Computed values

manganous sulfide (space group #225) by HSE06 hybrid DFT (remark: not the ground state) -> Poisson's ratio (Hill average) 0.273, longitudinal speed of sound in a polycrystal 6.071 km/s, transverse speed of sound in a polycrystal 3.391 km/s, elastic Debye temperature 428.8 K [experiment: Debye temperature 420 K (NaCl type, from elastic constants)]
NbPd7 (space group Fm-3m), at 3 GPa by DFT (PBEsol) -> Poisson's ratio (Hill average) 0.335, longitudinal speed of sound in a polycrystal 5.393 km/s, transverse speed of sound in a polycrystal 2.689 km/s, elastic Debye temperature 367.5 K